Computed values

At the r2SCAN level, a (10-10)-oriented surface of Ba2NiSn6 (space group P-3m1) (remark: on (10−10), N next to Ba, H to Ba and Sn) shows a dissociation barrier of adsorbed NH3 (r2SCAN) of 1.77 eV, a r2SCAN activation energy for NH3 dissociation from the gas phase of 1.14 eV and an ETS(NH3 dissociation, r²SCAN) of 1.143 eV.